Calculated properties

Zn4B6O13 (I-43m)
functional: r2SCAN meta-GGA
Raman shift Δν̃ of the most intense peak: 422 cm^-1
area percentage of the strongest Raman peak: 27
scattering efficiency of the most intense Raman band: 6.0 ×10⁻⁹ per cm per sr
combined scattering efficiency of all Raman-active modes: 22 ×10⁻⁹ per cm per sr
average electronic dielectric constant: 3.11

CsBe2(BO3)F2 (R32)
functional: r2SCAN meta-GGA
Raman shift Δν̃ of the most intense peak: 984 cm^-1
area percentage of the strongest Raman peak: 25
scattering efficiency of the most intense Raman band: 4.8 ×10⁻⁹ per cm per sr
combined scattering efficiency of all Raman-active modes: 20 ×10⁻⁹ per cm per sr
average electronic dielectric constant: 2.24

LaAgNb2O7 (I-4m2)
functional: r2SCAN meta-GGA
Raman shift Δν̃ of the most intense peak: 899 cm^-1
area percentage of the strongest Raman peak: 31
scattering efficiency of the most intense Raman band: 950 ×10⁻⁹ per cm per sr
combined scattering efficiency of all Raman-active modes: 3000 ×10⁻⁹ per cm per sr
average electronic dielectric constant: 4.73

β-MoO3 (P21/c)
functional: r2SCAN meta-GGA
Raman shift Δν̃ of the most intense peak: 856 cm^-1
area percentage of the strongest Raman peak: 52
scattering efficiency of the most intense Raman band: 5000 ×10⁻⁹ per cm per sr
combined scattering efficiency of all Raman-active modes: 9700 ×10⁻⁹ per cm per sr
average electronic dielectric constant: 5.28
experiment: MoO3 (Pnma): electronic permittivity 5 (300 K, average over directions)

Zn2AlO2N (Cmc21)
functional: r2SCAN meta-GGA
Raman shift Δν̃ of the most intense peak: 359 cm^-1
area percentage of the strongest Raman peak: 25
scattering efficiency of the most intense Raman band: 31 ×10⁻⁹ per cm per sr
combined scattering efficiency of all Raman-active modes: 120 ×10⁻⁹ per cm per sr
average electronic dielectric constant: 4.13